First-principles data

Calculations on the barium rhodium fluoride BaRhF₅ (P2₁2₁2₁) (at 300 kelvin) with DFT (r2SCAN) yield a median free path (heat carriers) of 11 nm, a median speed (heat carriers) of 1.9 km/s and a median lifetime (heat carriers) of 4.5 ps. Calculations on the gallium titanium oxide Ga₄TiO₈ (C2/m) (at 600 kelvin) with DFT (r2SCAN) yield a median free path (heat carriers) of 11 nm, a median speed (heat carriers) of 3.6 km/s and a median lifetime (heat carriers) of 2.8 ps. Calculations on the calcium nickel palladium oxide Ca₃Ni₃PdO₈ (R3̄m) (at 300 kelvin) with r²SCAN+U yield a median free path (heat carriers) of 55 nm, a median speed (heat carriers) of 3.6 km/s and a median lifetime (heat carriers) of 15 ps. With DFT (r2SCAN), we obtain for the yttrium bismuth oxide YBiO₃ (C2/c) (at 300 kelvin) a median free path (heat carriers) of 11 nm, a median speed (heat carriers) of 1.7 km/s and a median lifetime (heat carriers) of 8.7 ps. Calculations on the strontium niobium oxide SrNb₈O₁₄ (Pbam) (at 300 kelvin) with DFT (r2SCAN) yield a median free path (heat carriers) of 23 nm, a median speed (heat carriers) of 3.3 km/s and a median lifetime (heat carriers) of 7.1 ps. Calculations on spinel Y2CdSe4 (Fd-3m) (at 600 K) with r²SCAN+rVV10 yield a median free path (heat carriers) of 45 nm, a median speed (heat carriers) of 2.0 km/s and a median lifetime (heat carriers) of 20 ps. Calculations on Zn₄P₆S₁₈ (C2/m) (at 300 kelvin) with r²SCAN+rVV10 yield a median free path (heat carriers) of 40 nm, a median speed (heat carriers) of 2.0 km/s and a median lifetime (heat carriers) of 14 ps. With DFT (r2SCAN), we obtain for CaBiO3 (R3) (at 300 K) a median free path (heat carriers) of 51 nm, a median speed (heat carriers) of 2.4 km/s and a median lifetime (heat carriers) of 18 ps. Calculations on Tl₃PS₄ (Pnma) (at 300 kelvin) with r²SCAN+rVV10 yield a median free path (heat carriers) of 6.9 nm, a median speed (heat carriers) of 0.98 km/s and a median lifetime (heat carriers) of 6.8 ps. With DFT (r2SCAN), we obtain for the magnesium cadmium zinc oxide Mg₃₀CdZnO₃₂ (P4/mmm) (at 600 kelvin) a median free path (heat carriers) of 99 nm, a median speed (heat carriers) of 5.8 km/s and a median lifetime (heat carriers) of 19 ps. With DFT (r2SCAN), we obtain for infinite-layer CuSrO₂ (at 600 kelvin) a median free path (heat carriers) of 5.9 nm, a median speed (heat carriers) of 3.0 km/s and a median lifetime (heat carriers) of 2.2 ps. With DFT (r2SCAN), we obtain for the copper manganese vanadium sulfide CuMnVS₄ (Imma) (at 300 kelvin) a median free path (heat carriers) of 120 nm, a median speed (heat carriers) of 3.0 km/s and a median lifetime (heat carriers) of 30 ps. Calculations on the calcium aluminum nitride Ca₃Al₂N₄ (Pnna) (at 300 kelvin) with DFT (r2SCAN) yield a median free path (heat carriers) of 14 nm, a median speed (heat carriers) of 3.9 km/s and a median lifetime (heat carriers) of 3.7 ps. Calculations on AgYSrTe₂Se (Cmcm) (at 300 kelvin) with r²SCAN+rVV10 yield a median free path (heat carriers) of 22 nm, a median speed (heat carriers) of 1.8 km/s and a median lifetime (heat carriers) of 11 ps. Calculations on VSe3 (P21/m) (at 600 K) with r²SCAN+rVV10 yield a median free path (heat carriers) of 16 nm, a median speed (heat carriers) of 1.9 km/s and a median lifetime (heat carriers) of 6.6 ps. Calculations on SrCa₄P₃O₁₂F (P6₃) (at 600 kelvin) with DFT (r2SCAN) yield a median free path (heat carriers) of 2.0 nm, a median speed (heat carriers) of 3.1 km/s and a median lifetime (heat carriers) of 0.78 ps.